First-principles data

ZrSn₂Se₆ (P3̄1m, No. 162)
functional: HSE06+D3(BJ)
computed bandgap: 0.74 eV

Mg₅PdGa (P4/mmm, No. 123)
functional: DFT (PBEsol)
softest optical mode frequency at q = 0 (negative if unstable): 103.5 cm-1

R-3c AlF3(01-12) on Pnma SrCaSn(100)
functional: r2SCAN+rVV10
work of interfacial separation: 0.63 J/m²
closest atomic contact across the interface: 2.23 Å
interface dipole barrier: 1.61 eV

Mg2Sc2Ag3 (R-3m), (10-11) surface, 8.1 Å film
functional: r2SCAN meta-GGA
mean distance to the closest neighbouring atom: 2.755 Å
film thickness (nucleus to nucleus): 6.503 Å
closest atom–atom distance: 2.704 Å

HgZn₂SSe₂ (P1, No. 1)
functional: r2SCAN meta-GGA
K0: 63 GPa

low quartz (SiO₂)
functional: diffusion Monte Carlo on cohesion (with LDA's fixed nodes, against r2SCAN)
diffusion Monte Carlo correction to the cohesive energy: 0.05 eV/atom

NaAuUTe₃ (Cmcm, No. 63)
functional: r2SCAN+rVV10 shifted to the HSE06 gap
RI (long-wavelength limit): 3.07
ε∞: 9.45
refractive index at 589 nm: 3.43
Δn (long-wavelength limit): 0.251
birefringence (λ = 589 nm): 0.631
energy at which direct absorption first reaches 1 per micrometre: 1.53 eV

NbCr₄C₃ (R3̄m, No. 166), double counting: fixed, bands: pbesol, kelvin: 600
functional: PBEsol+DMFT at 600 K with a fixed double counting, paramagnetic
band gap of the paramagnetic state from DMFT: 0.0 eV
ratio of the DMFT effective mass to the band mass: 1.76
DMFT Sommerfeld coefficient Cel/T per formula unit: 32.7 mJ/(mol K²)
largest long-time local moment (z component, paramagnetic DMFT): 0.85 μB
maximum instantaneous local moment along a single axis (DMFT): 2.16 μB

La₂Rh₃Sn (R3̄m, No. 166)
functional: r2SCAN meta-GGA
lanthanum 5d density of states at the Fermi energy per eV per lanthanum atom: 0.43
lanthanum 4f density of states at the Fermi energy per eV per lanthanum atom: 0.073
rhodium 4d density of states at the Fermi energy per eV per rhodium atom: 0.36
tin 5s density of states at the Fermi energy per eV per tin atom: 0.032
tin 5p density of states at the Fermi energy per eV per tin atom: 0.37

CaTi₂O₅ (Pbam, No. 55), lithium on the calcium site
functional: DD-RSH-CAM
remark: further charges may be stable
(0/3+) charge transition level above the VBM: 1.67 eV
(0/3+) charge transition level below the CBM: 3.85 eV
(-/0) charge transition level above the VBM: 1.82 eV
(-/0) charge transition level below the CBM: 3.70 eV

BaNb2O6 (Pmma), (100) surface
functional: r2SCAN meta-GGA
valence band maximum below the vacuum level: 6.08 eV

Au₅Ge (C2/m, No. 12)
functional: PET-OMat-S (machine-learned potential)
softest optical mode frequency at q = 0 (negative if unstable): 24.50 cm-1

wurtzite AlSb
functional: r2SCAN+rVV10
enthalpy of formation: -0.23 eV/atom
experiment: AlSb (zincblende, F-43m): formation enthalpy = -50.2 kJ/mol (300 K)

Fe₃Pt (Pm3̄n, No. 223), tungsten on the iron site, 1 in every 24 substituted
functional: r2SCAN+rVV10
DOS within ~0.4 eV of EF: 0.536 states/eV per atom
spin polarization near the Fermi level: -44.85 %
net spin magnetization integrated over the cell: 69.47 μB
largest single-site spin moment (m_max): 3.103 μB

SrPdAgSn₂ (I4̄m2, No. 119)
functional: r2SCAN meta-GGA
mean Bader charge on strontium atoms: 1.43 e
mean Bader charge on palladium atoms: -0.76 e
mean Bader charge on silver atoms: -0.45 e
mean Bader charge on tin atoms: -0.11 e

Sr₂C₃ (Fdd2, No. 43)
functional: r2SCAN + SOC
remark: The undoped crystal's own electrons and holes change the coefficient by 10 μV/K or more up to 10¹⁸ per cm³ at 900 K, and the second set's often at heavier doping and lower temperature too. Those values hang on the gap, and on giving electrons and holes the same relaxation time. r2SCAN usually makes a gap too narrow. HSE06 gives these bands a gap of 1.70 eV
intrinsic σ/τ at 900 K: 0.0035 ×10¹⁸ per Ω m s

MnWO₄ (P2/c, No. 13)
functional: r2SCAN+U
elastic shear modulus: 55 GPa
Young's modulus E: 145 GPa

MgRhCuIn (F4̄3m, No. 216)
functional: r2SCAN meta-GGA
K0: 123 GPa

Mg2BeHg3Te6 (P3m1)
functional: DFT (PBEsol)
elastic stiffness coefficient c44: 12.03 GPa
Poisson's ratio from the Hill-averaged bulk and shear moduli: 0.354
longitudinal wave velocity of the polycrystalline aggregate: 3.107 km s⁻¹
isotropic aggregate VS: 1.478 km s⁻¹
Debye temperature derived from elastic moduli: 155.7 K

Sc2TiRh3 (Cmmm)
functional: MACE-MPA-0 (machine-learned potential)
K0: 145 GPa

Nb2RuNiSn2 (I-42d)
functional: MACE-MPA-0 (machine-learned potential)
softest optical mode frequency at q = 0 (negative if unstable): 100.2 cm-1

MgZrIrIn (F-43m)
functional: SevenNet-0 (machine-learned potential)
V/N: 18.6 A^3/atom

Sc₂Ni₂Au (P4/mbm, No. 127)
functional: r2SCAN meta-GGA
average Bader volume of Sc: 10.5 Å3
average Bader volume of Ni: 17.1 Å3
average Bader volume of Au: 24.7 Å3

CuGa5O8 (F-43m), at 300 K
functional: r2SCAN meta-GGA
third-order force as a percentage of the second-order force for classical thermal displacements: 16
100 × τ_4ph⁻¹/τ_total⁻¹ for heat-carrying modes: 17
percentage contribution of tunneling to thermal conductivity: 13

ScTaRu₂ (Fm3̄m, No. 225)
functional: r2SCAN meta-GGA
elastic shear modulus: 111 GPa
Young's modulus E: 286 GPa

NbTe3 (Cmcm)
functional: r2SCAN+rVV10
Vzz(Nb): 0.63 ×10²¹ V/m²
Nb quadrupolar asymmetry parameter ηQ: 0.78
Nb NQCC (absolute value): 4.89 MHz
highest nuclear quadrupole resonance frequency of niobium: 0.774 MHz

AuNi₄In (Cmmm, No. 65)
functional: DFT (PBEsol)
Debye temperature derived from elastic moduli: 304.6 K

Tl(0001) on Si2N2O(110) (sinoite structure)
functional: r2SCAN+rVV10 with HSE06 band edges
n-type Schottky barrier height: 4.05 eV

BiSbS₃ (Pnma, No. 62), (001) surface, terminated by S over Sb
functional: r2SCAN+rVV10
tensile surface stress τ averaged over in-plane directions: 0.1 N/m

B11 TiAg (P4/nmm), V substituting for Ti, 1 in 16
functional: AM05
remark: doubtful: it includes the strain energy of another functional's geometry
substitutional energy: 0.69 eV

CaZn(AsO₄)(OH) (P2₁2₁2₁, No. 19)
functional: r2SCAN meta-GGA
stiffness coefficient c11: 177 GPa
stiffness coefficient c12: 56.7 GPa
stiffness coefficient c13: 66.2 GPa
stiffness coefficient c22: 141 GPa
stiffness coefficient c23: 60.0 GPa
stiffness coefficient c33: 191 GPa

W2NiB2 (Immm)
functional: PBEsol + SOC
a-axis resistivity at 300 K: 36 μΩ-cm
electrical resistivity along the b axis at 300 K: 35 μΩ-cm
c-axis resistivity at 300 K: 50 μΩ-cm